HSE06 with r²SCAN's spin-orbit shift gives 1L-MoSeS/1L-SnS₂ a calculated lower sheet's gap of 2.46 eV and a calculated upper sheet's gap of 1.94 eV.
HSE06 with r²SCAN's spin-orbit shift predicts that 1L-MoₓW₁₋ₓS₂ (x = 0.5)/1L-HfSSe has a calculated lower sheet's gap of 1.411 eV and a calculated upper sheet's gap of 2.051 eV.
HSE06 with r²SCAN's spin-orbit shift predicts that 1L-GeSe/1L-HfNI has a calculated lower sheet's gap of 1.37 eV and a calculated upper sheet's gap of 1.82 eV.
HSE06 with r²SCAN's spin-orbit shift gives 1L-AlOCl/1L-ZrS₂ a calculated lower sheet's gap of 1.98 eV and a calculated upper sheet's gap of 7.51 eV.
HSE06 with r²SCAN's spin-orbit shift gives MoSSe on PdSe2 a calculated lower sheet's gap of 2.252 eV and a calculated upper sheet's gap of 1.938 eV.
HSE06 with r²SCAN's spin-orbit shift predicts that 1L-WSTe/1L-HfSe₂ (remark: unreliable, as it has next to no gap) has a calculated lower sheet's gap of 1.13 eV and a calculated upper sheet's gap of 1.65 eV.
HSE06 with r²SCAN's spin-orbit shift gives 1L-BiOBr/1L-MoS₂ a calculated lower sheet's gap of 2.07 eV and a calculated upper sheet's gap of 3.08 eV.
HSE06 with r²SCAN's spin-orbit shift predicts that Mo0.5W0.5S2 on MoSTe has a calculated lower sheet's gap of 1.49 eV and a calculated upper sheet's gap of 2.05 eV.
HSE06 with r²SCAN's spin-orbit shift gives 1L-Ca(OH)₂/1L-WTe₂ a calculated lower sheet's gap of 1.14 eV and a calculated upper sheet's gap of 5.13 eV.
HSE06 with r²SCAN's spin-orbit shift predicts that SnSe on HfNCl has a calculated lower sheet's gap of 3.37 eV and a calculated upper sheet's gap of 1.51 eV.
HSE06 with r²SCAN's spin-orbit shift predicts that Mo0.25W0.75S2 on WSe2 has a calculated lower sheet's gap of 1.720 eV and a calculated upper sheet's gap of 2.048 eV.
HSE06 with r²SCAN's spin-orbit shift predicts that 1L-Bi₂Te₃/1L-ZrSe₃ has a calculated lower sheet's gap of 1.22 eV.
HSE06 with r²SCAN's spin-orbit shift predicts that 1L-WSe₂/1L-Cu₂WS₄ has a calculated lower sheet's gap of 2.485 eV and a calculated upper sheet's gap of 1.720 eV.
HSE06 with r²SCAN's spin-orbit shift gives 1L-MoSTe/1L-MoₓW₁₋ₓS₂ (x = 0.25) a calculated lower sheet's gap of 2.05 eV and a calculated upper sheet's gap of 1.49 eV.
HSE06 with r²SCAN's spin-orbit shift gives 1L-BiClTe/1L-GaS a calculated lower sheet's gap of 3.30 eV.
HSE06 with r²SCAN's spin-orbit shift predicts that 1L-PtS₂/1L-PtTeS has a calculated lower sheet's gap of 1.23 eV and a calculated upper sheet's gap of 2.62 eV.
HSE06 with r²SCAN's spin-orbit shift predicts that 1L-MoₓW₁₋ₓTe₂ (x = 0.25)/1L-MoTeS (remark: unreliable, as it has next to no gap) has a calculated lower sheet's gap of 1.490 eV and a calculated upper sheet's gap of 1.223 eV.
HSE06 with r²SCAN's spin-orbit shift predicts that ZrSeS on PdSe2 has a calculated lower sheet's gap of 2.25 eV and a calculated upper sheet's gap of 1.38 eV.
HSE06 with r²SCAN's spin-orbit shift predicts that 1L-MoTeSe/1L-MoₓW₁₋ₓTe₂ (x = 0.75) has a calculated lower sheet's gap of 1.33 eV and a calculated upper sheet's gap of 1.59 eV.
HSE06 with r²SCAN's spin-orbit shift predicts that 1L-Cu₂WS₄/1L-WSTe has a calculated lower sheet's gap of 1.65 eV and a calculated upper sheet's gap of 2.48 eV.